{"formula": "LaB2O4Br", "sg": "P-1", "xc": "DFT-PBEsol", "volume of the unit cell (Z = 2) [Å³]": 221.2, "volume per atom [Å³]": 13.82}